Within DFT (PBEsol), monoclinic Al<sub>3</sub>Sc<sub>2</sub>Ge<sub>2</sub> [C2/m] is found to have a cell volume V of 243.0 Å³ and a number of atoms in the cell of 14.
Within vdW-DF2, cubic Co<sub>4</sub>MoNb [F-43m] is found to have a unit cell volume of 314.8 Å³ and a number of atoms in the cell of 24.
Within DFT (PBEsol), orthorhombic AuPt<sub>3</sub>Ce<sub>4</sub> [Pmm2] is found to have a unit cell volume of 183.8 Å³, a number of atoms in the cell of 8 and a volume per atom of 22.98 Å³.
hexagonal TaScB<sub>4</sub> [P6/mmm] was studied in r2SCAN meta-GGA, where its unit cell volume equals 56.64 Å³, its number of formula units Z equals 1 and its volume per atom equals 9.440 Å³.